DFT results

| Formula | Symmetry | Functional | Remark | Net moment [μB/formula unit] |
|---|---|---|---|---|
| V₆PdSb | Pm3̄, no. 200 | rSCAN | other calculations of this phase find no net moment | 2.88 |
| Ga2Hf5N3 | R-3m | r2SCAN | - | 0.00 |
| Mn₂NbB₄ | Immm, no. 71 | r2SCAN | - | 4.41 |
| ZnNH | P2₁3, no. 198 | r2SCAN+D4 | - | 0.00 |
| K₄Te₃ | R3̄m, no. 166 | r2SCAN+rVV10 | - | 0.00 |
| WO₃ | P31m, no. 157 | HSE06 | - | 0.00 |
| Sr₅CoP₄ | Cmc2₁, no. 36 | r2SCAN | - | 0.00 |
| Na4Al3Si3O12Cl | P-43n | r2SCAN+rVV10 | - | 0.00 |
| cubic pyrochlore Bi₂Ti₂O₇ | - | r2SCANh | - | 0.00 |
| Zr₂₅Pd₃Ge₁₂ | I4/mcm, no. 140 | r2SCAN | the magnetic order is undecided | 5.85 |
| TmCoH₃ | Cmcm, no. 63 | r2SCAN | 4f moments left out | 0.00 |
| CoPt7 | Fm-3m | TM | - | 3.64 |
| Ho₂Sn₂O₇ pyrochlore | - | r2SCANh | 4f moments left out | 0.00 |
| Ba₇Sr₈TaO₄(O₂)₁₄ | P1, no. 1 | r2SCAN | the magnetic order is undecided | 1.00 |
| Ca₂FeNbO₆ | P4/mmm, no. 123 | PBE | another spin order may be lower | 3.12 |
| FeO | I4/mmm, no. 139 | r2SCAN+U+rVV10 | - | 0.00 |
| Be₃Al₂P₄ | I4̄2m, no. 121 | r2SCAN | - | 0.00 |
| Mg₂CrNb₂O₈ | C2/c, no. 15 | r2SCANh | - | 0.00 |
| Ni₄Ag₄Ge | I4/mmm, no. 139 | PBEsol | - | 0.23 |
| Ti₂Nb₇O₉ | P4/mmm, no. 123 | r2SCAN+U | - | 0.00 |
| PbIn₂Te₄ | Cccm, no. 66 | r2SCAN+rVV10 | - | 0.00 |
| Ti₃Mo₂Co | P4/mmm, no. 123 | r2SCAN | - | 0.24 |
| SrHfF₆ | Fm3̄m, no. 225 | r2SCAN | - | 0.00 |
| MoIrSi | Pnma, no. 62 | r2SCAN | - | 0.00 |
| MnPd₄Pt | C2/m, no. 12 | PBEsol+SOC | - | 0.00 |
| KCrCl₃ | C2/c, no. 15 | r2SCAN+U | - | 4.0 |
| RbKSrWO₅ | Ama2, no. 40 | r2SCAN | - | 0.00 |
| BaMo₃Te₃ | P6₃/m, no. 176 | r2SCAN | - | 0.00 |
| V₂MoO₆ | P3̄1m, no. 162 | PBEsol | another spin order may be lower | 3.72 |
| glaserite-type K₃LuV₂O₈ | - | PBE+U | - | 0.00 |
| Y₂Co₃ | Cmce, no. 64 | r2SCAN | - | 0.00 |
| MgCdCuO₃ | Cm, no. 8 | PBEsol | another spin order may be lower | 0.7 |